Computed values

[PBEsol, with HSE06's band energies] zinc-blende magnesium monosulfide: percentage of hole resistivity due to acoustic phonon scattering (rounded to the nearest 5%) = 40 %, hole transport lifetime τtr = 8 fs, hole mobility μh along the most favorable axis, calculated with full matrix elements = 8 cm²/Vs, magnitude of the Seebeck coefficient at a hole concentration of 10¹⁸ cm⁻³ in that model = 630 uV/K, hole density-of-states effective mass (HSE06 bands) = 3.52 m_0, p-type weighted mobility μp(md*/m0)^(3/2) = 55 cm²/Vs
[PBEsol, with HSE06's band energies] zinc-blende magnesium telluride: percentage of hole resistivity due to acoustic phonon scattering (rounded to the nearest 5%) = 20 %, hole transport lifetime τtr = 19 fs, hole mobility μh along the most favorable axis, calculated with full matrix elements = 38 cm²/Vs, magnitude of the Seebeck coefficient at a hole concentration of 10¹⁸ cm⁻³ in that model = 490 uV/K, hole density-of-states effective mass (HSE06 bands) = 1.42 m_0, p-type weighted mobility μp(md*/m0)^(3/2) = 64 cm²/Vs